Simulation summary

At the r²SCAN+D4 level, Br2I2Th [C2/m, monoclinic] shows a cell volume V of 814.0 Å³ and a number of atoms in the cell of 20.
According to PBEsol, TiRh4Zn2Al [P4/mmm] has a cell volume V of 106.7 Å³, a number of atoms in the cell of 8 and a volume per atom of 13.34 Å³.
According to PBE, TiNb3Co8 [P-4m2] has a cell volume V of 150.9 Å³ and a number of formula units Z of 1.
According to HSE06, HP-clinoenstatite MgO3Si has a cell volume V of 407.1 Å³, a number of atoms in the cell of 40 and a volume per atom of 10.18 Å³.
According to MACE-MPA-0 (machine-learned potential), As4Ga3In4Sb3 [R3m, rhombohedral] has a cell volume V (hexagonal axes, Z = 3) of 1249 Å³.
At the HISS level, Ga3LaRh [Fmm2, orthorhombic] shows a cell volume V of 393.4 Å³, a number of formula units Z of 4 and a volume per atom of 19.67 Å³.
According to PBEsol, AlLa2O6Sc [P4/mmm, tetragonal] has a cell volume V (Z = 1) of 118.6 Å³.
At the r2SCAN level, Al3NbO12P2 [C222_1, orthorhombic] shows a cell volume V of 1233 Å³, a number of atoms in the cell of 72 and a volume per atom of 17.13 Å³.
At the r2SCAN level, CaO8Si3Zn [P-1, triclinic] shows a cell volume V of 337.7 Å³ and a number of atoms in the cell of 26.
According to BEEF-vdW, Nb2Ni2RuTi [I4/mmm, tetragonal] has a cell volume V of 351.5 Å³ and a number of atoms in the cell of 24.
At the MEAM (force field) level, Fe3Mn2Ni3 [P4mm, tetragonal] shows a cell volume V of 93.30 Å³ and a number of atoms in the cell of 8.
At the Stillinger-Weber (force field) level, Cd3HgSSe3 [Amm2, orthorhombic] shows a cell volume V of 432.5 Å³ and a number of formula units Z of 2.
At the r2SCAN level, AsBaPSb [Cm, monoclinic] shows a cell volume V of 480.1 Å³, a number of atoms in the cell of 16 and a volume per atom of 30.00 Å³.
At the r2SCAN level, In2TiZr9 [P4/mmm, tetragonal] shows a cell volume V of 266.9 Å³, a number of formula units Z of 1 and a volume per atom of 22.24 Å³.
At the PBE level, N6Sc5Zr [C2/m, monoclinic] shows a cell volume V of 278.6 Å³, a number of formula units Z of 2 and a volume per atom of 11.61 Å³.
According to r2SCAN, Cs2PdF5 [P4/mmm] has a cell volume V (Z = 1) of 176.0 Å³.
At the SevenNet-0 (machine-learned potential) level, CdLiRbSe2 [I-4m2, tetragonal] shows a cell volume V (10 atoms) of 282.5 Å³ and a volume per atom of 28.25 Å³.
At the r2SCAN level, PaC [I41md] shows a cell volume V of 128.2 Å³ and a number of atoms in the cell of 8.
According to r2SCAN, CuNaNb2S4 [R-3m, rhombohedral] has a cell volume V (hexagonal axes) of 431.0 Å³ and a number of atoms in the cell of 24.
According to vdW-DF-cx, PaTe3 [P2_1/m, monoclinic] has a cell volume V (Z = 2) of 247.0 Å³.
According to r2SCAN, Mg2Pt2Y [I4/mmm, tetragonal] has a cell volume V (Z = 2) of 198.2 Å³.
According to MACE-MPA-0+D3(BJ) (machine-learned potential), Y2Cu2O2SeS [Imma] has a cell volume V (32 atoms) of 494.1 Å³.
At the r2SCAN level, O6PbV2 [C2/m, monoclinic] shows a cell volume V (Z = 2) of 274.7 Å³.
At the GFN1-xTB (tight binding) level, HfTi3O8 [C222] shows a cell volume V (24 atoms) of 257.7 Å³.
At the vdW-DF2 level, Yb4Bi2O [I4/mmm] shows a cell volume V (Z = 2) of 385.1 Å³ and a volume per atom of 27.51 Å³.
According to r2SCAN, FeRh2Sn [I4/mmm, tetragonal] has a cell volume V of 119.4 Å³ and a number of formula units Z of 2.
At the rVV10 level, AsHg3P3Sb2 [P31m, trigonal] shows a cell volume V (9 atoms) of 255.4 Å³.
At the PBEsol level, O4RuTa [I4_1md, tetragonal] (remark: doubtful) shows a cell volume V (Z = 4) of 264.8 Å³.
According to r2SCAN, BeLu2O4 [I-42d, tetragonal] has a cell volume V of 344.7 Å³ and a number of atoms in the cell of 28.
According to LDA, GaNbO6Pb2 [Amm2, orthorhombic] has a cell volume V of 246.8 Å³, a number of formula units Z of 2 and a volume per atom of 12.34 Å³.
At the r²SCAN+rVV10 level, BiSb2Se5 [C2/m, monoclinic] shows a cell volume V (32 atoms) of 902.1 Å³.
At the r2SCAN level, Ni3Pt2 [P-1, triclinic] shows a cell volume V (10 atoms) of 127.3 Å³.